Computed values

Ca3TlAs in Cmmm | r²SCAN | E_form -0.85 eV/atom
orthorhombic Na5Sb2H in No. 38 | GGA-PBEsol | E_form -0.29 eV/atom
hexagonal LiPd in No. 187 | GGA-PBEsol | room-temperature resistivity 3.6 micro-ohm cm
trigonal ordered Ga0.5Al0.5P in No. 156, (0001) in-plane biaxial strain of +1% | GGA-PBEsol | elastic stiffness coefficient c33 173.6 GPa | elastic stiffness coefficient c44 39.01 GPa | strain energy 2.379 meV per atom | average in-plane stress (tensile positive) 1.877 GPa | isotropic Poisson ratio (VRH) 0.253 | isotropic aggregate V_P 6.695 km/s
tetragonal LaVO4 | GGA-PBE | density ρ 4.54 g/cc | energy relative to competing phases -212 meV per atom | E_coh per atom 6.74 eV/atom
tetragonal MoIr in No. 123 | r2SCAN with the coupling to phonons | electronic heat capacity coefficient γ_el (r2SCAN functional) 2.95 mJ/(mol K²)
rhombohedral ordered Sc0.5Ga0.5N in No. 166 | PET-OMAD-S (machine-learned potential) | cell volume per atom 10.3 Å³/atom
cubic Cs2FeAuF6 in No. 225 | HSE | spin-alignment-induced bandgap narrowing in HSE06 0.20 eV | HSE06 energy gap of the FM spin configuration 2.95 eV